DFT results

Formula & Symmetry & Method & Vibrational entropy (50 K) [J/(mol K)] & Vibrational entropy (100 K) [J/(mol K)] & Vibrational entropy (200 K) [J/(mol K)] & Vibrational entropy (298 K) [J/(mol K)] & Vibrational entropy (600 K) [J/(mol K)] & Vibrational entropy (1000 K) [J/(mol K)] \\
\hline
BiNiSbO6 & No. 102 & r2SCAN+U & 9.0 & 39.6 & 108.0 & 169.2 & 303.3 & 412.2 \\
barium copper telluride BaCu2Te2 & No. 62 & r2SCAN+rVV10 & 40.0 & 99.0 & 177.0 & 225.0 & 311.0 & 374.5 \\
Ba4Ir3O10 & Cmce & r²SCAN & 48 & 146 & 313 & 444 & 709 & 918 \\
LiNdTi2O6 & Pmc21 & r²SCAN & 7 & 34 & 108 & 177 & 326 & 448 \\